Crystal, Symmetry, Theory, Result
sodium hexafluorobismuthate (NaBiF6), "P312, trigonal", DFT-PBEsol, unit-cell volume (8 atoms) 130.3 Å³; volume per atom 16.28 Å³
AgAuCd2Ga2Te6, "P1, triclinic", BLYP, unit cell volume (Z = 1) 432.7 Å³
SrCoSb2S5, "P2_1/m, monoclinic", DFT-r2SCAN, conventional cell volume (Z = 2) 446.0 Å³
Zr6VTe2, "P-62m, hexagonal", DFT (LDA), unit cell volume 184.3 Å³; number of formula units Z 1; volume per atom 20.48 Å³
indium(III) nitride (InN), -, LAK, volume of the conventional unit cell 64.87 Å³; number of formula units Z 2
LiC32O4N2H33, "P1, triclinic", r2SCAN+D4, unit-cell volume (Z = 1) 612.7 Å³
M-gadolinium orthoniobate, -, PET-OMat-S (machine-learned potential), unit-cell volume 315.3 Å³; number of atoms in the cell 24
gallium(III) antimonide (GaSb), -, PBE+D4, conventional cell volume 228.1 Å³; number of atoms in the cell 8
Ti3S2Se2Te2, "P3m1, trigonal", HSE06+D3(BJ), cell volume V (Z = 1) 188.2 Å³
BaNi2P2, "I4/mmm, tetragonal", MACE-MPA-0 (machine-learned potential), cell volume V (10 atoms) 186.6 Å³
Pb2ZrSiO6, Amm2, MACE-MPA-0 (machine-learned potential), volume of the conventional unit cell 282.8 Å³; number of atoms in the cell 20; volume per atom 14.14 Å³
Pb2HfSnO6, "R3, rhombohedral", DFT-HSE06, unit cell volume (hexagonal axes) 419.1 Å³; number of atoms in the cell 30
LaBiMn2O6, "R3, rhombohedral", DFT-PBE, unit cell volume (hexagonal axes) 369.6 Å³; number of atoms in the cell 30; volume per atom 12.32 Å³
Y2Ag2ZrTiS8, C2/m, DFT-PBEsol, volume of the unit cell 614.6 Å³; number of formula units Z 2; volume per atom 21.95 Å³
Sc3HfZn4, "P4/mmm, tetragonal", optPBE-vdW, unit cell volume 149.0 Å³; number of formula units Z 1
Cs2NpCl6, Fm-3m, PET-OMat-S+D3(BJ) (machine-learned potential), volume of the unit cell (36 atoms) 1189 Å³
alpha-moly disilicide, -, PET-OMAD-S (machine-learned potential), volume of the conventional unit cell (6 atoms) 79.64 Å³
LuZnFeO4, "R3m, rhombohedral", r2SCAN+U, unit cell volume (hexagonal axes) 255.2 Å³; number of atoms in the cell 21
Ca6PdZn5, "Cmmm, orthorhombic", DFT-r2SCAN, conventional cell volume 571.9 Å³; number of atoms in the cell 24
Sr3Sc4O9, "R3, rhombohedral", DFT-PBEsol, volume of the conventional unit cell (hexagonal axes) 646.8 Å³; number of atoms in the cell 48; volume per atom 13.48 Å³
C5FeO5, "C2/c, monoclinic", rVV10, unit cell volume (44 atoms) 666.8 Å³; volume per atom 15.15 Å³
BePO2N, "Cc, monoclinic", DFT-r2SCAN, conventional cell volume 193.2 Å³; number of formula units Z 4
HfZr3Co4Zn4, "Cm, monoclinic", DFT-PBEsol, conventional cell volume (24 atoms) 354.8 Å³; volume per atom 14.78 Å³
dicobalt boride (Co2B), "I4/mcm, tetragonal", DFT-PBEsol, unit cell volume 101.3 Å³; number of formula units Z 4
CsHo2Te3, "P-3m1, trigonal", DFT-r2SCAN, unit cell volume 211.3 Å³; number of formula units Z 1
Cs3V5O14, "P31m, trigonal", DFT-PBEsol, cell volume 404.6 Å³; number of atoms in the cell 22
Pt5B2, "C2/c, monoclinic", DFT-r2SCAN, unit-cell volume 362.9 Å³; number of formula units Z 4
K3Ac2BiS6, "C2/m, monoclinic", r2SCAN+rVV10, cell volume 704.9 Å³; number of atoms in the cell 24; volume per atom 29.37 Å³
inverse spinel cadmium orthostannate, "Imma, orthorhombic", DFT-PBEsol, unit cell volume 393.8 Å³; number of atoms in the cell 28
RbCa2TaO5, "Immm, orthorhombic", DFT-PBEsol, unit cell volume (18 atoms) 259.8 Å³; volume per atom 14.43 Å³
Al3Ga2N3As2, "C2, monoclinic", DFT-r2SCAN, conventional cell volume (Z = 2) 295.4 Å³; volume per atom 14.77 Å³
Tl5AgO2S, P4/mmm, DFT-PBEsol, volume of the unit cell (Z = 1) 242.7 Å³